Computed values

* SrAl2C2 (P-3m1, #164): PET-OMat-S (machine-learned potential) formation energy from the elements -0.14 eV per atom
* CoGaRhO4 (P4_122, #91): r2SCAN+U formation energy from the elements -1.50 eV per atom
* ordered Sr1.5Ca1.5Sn5 (C2, #5): DFT-PBEsol formation energy from the elements -0.60 eV per atom
* PdAu2Al4 (R-3m, #166): DFT-r2SCAN formation energy from the elements -0.45 eV per atom
* Sr2AsN2 (C2/m, #12): DFT-r2SCAN formation energy from the elements -0.82 eV per atom
* ZnSe (P42/mnm): MACE-MPA-0+D3(BJ) (machine-learned potential) formation energy from the elements -0.62 eV per atom [experiment: ZnSe (F-43m): formation enthalpy = -159.1 kJ/mol, or -0.8245 eV/atom (298 K)]
* LiGa2AsSe2 (I-4m2, #119): r2SCAN+rVV10 formation energy from the elements -0.82 eV per atom
* FeGa2Al6 (P-62m): DFT-HSE06 formation energy from the elements -0.01 eV per atom
* V2.5Ti1.5O7 (P1, #1), random solid solution: r2SCAN+U formation energy from the elements -2.82 eV per atom
* AcB2O4Br (P-1, #2): DFT-r2SCAN formation energy from the elements -2.92 eV per atom
* Ag2HgGeTeS3 (Cm): DFT-r2SCAN formation energy from the elements -0.25 eV per atom
* ZrGeSi (Cmcm, #63): DFT-r2SCAN formation energy from the elements -0.65 eV per atom
* Ni3Pt0.75Al0.25 (Pm-3m), random alloy: DFT-r2SCAN formation energy from the elements -0.15 eV per atom
* Y3IrIn (Fmmm, #69): DFT-r2SCAN formation energy from the elements -0.66 eV per atom
* SrCa2GeI2 (C2/m, #12): r2SCAN+rVV10 formation energy from the elements -1.26 eV per atom
* C14H24Ge2 (C2/m, #12): DFT (LDA) (remark: doubtful: it includes the strain energy of another functional's geometry) formation energy from the elements -0.03 eV per atom